Computed values

| Compound | Space group | Case | Theory | Remark | Result |
|---|---|---|---|---|---|
| orthorhombic LaScO3 | Pnma | La vacancy | HSE | - | transition level ε(+3/+2) measured from the VBM 0.51 eV; transition level ε(+3/+2) measured down from the CBM 5.34 eV; transition level ε(+2/+1) measured from the VBM 0.64 eV; transition level ε(+2/+1) measured down from the CBM 5.21 eV; transition level ε(+1/−3) measured from the VBM 1.31 eV; transition level ε(+1/−3) measured down from the CBM 4.53 eV |
| hexagonal La2O3 | P-3m1 | Sr on La's site next to Y on La's site | HSE | the host may rearrange around Sr_La–Y_La(+1) | transition level ε(+1/0) measured from the VBM 0.47 eV; transition level ε(+1/0) measured down from the CBM 4.84 eV |
| M-type lutetium tantalate | C2/c | Lu self-interstitial (Lu_i) | r²SCAN with HSE06 band edges | - | transition level ε(−2/−3) measured from the VBM 5.35 eV; transition level ε(−2/−3) measured down from the CBM 0.37 eV |
| YBiO3 | R3c | H interstitial (H_i) | HSE | further charges may be stable | transition level ε(+1/−1) measured from the VBM 3.07 eV; transition level ε(+1/−1) measured down from the CBM 1.23 eV |
| Cu3PSe2S2 | Pmn21 | Cu vacancy (VCu), Wyckoff position 2a (0, 0.17, 0) | HSE | - | transition level ε(0/−1) measured from the VBM 0.06 eV; transition level ε(0/−1) measured down from the CBM 1.51 eV |
| B2CS | I-42d | C vacancy | DD-RSH-CAM | further charges may be stable | transition level ε(+2/0) measured from the VBM 1.11 eV; transition level ε(+2/0) measured down from the CBM 1.20 eV; transition level ε(0/−1) measured from the VBM 1.92 eV; transition level ε(0/−1) measured down from the CBM 0.39 eV; transition level ε(−1/−2) measured from the VBM 2.21 eV; transition level ε(−1/−2) measured down from the CBM 0.10 eV |
| GaVO4 | Cmcm | interstitial O | r²SCAN with HSE06 band edges | further charges may be stable | transition level ε(+1/0) measured from the VBM 1.59 eV; transition level ε(+1/0) measured down from the CBM 3.18 eV; transition level ε(0/−2) measured from the VBM 3.34 eV; transition level ε(0/−2) measured down from the CBM 1.42 eV |
| MgAl2S4 | Pnma | Si on Al's site, site 4c at 0.41 0.25 0.91 | HSE | - | transition level ε(+1/−1) measured from the VBM 3.19 eV; transition level ε(+1/−1) measured down from the CBM 0.87 eV |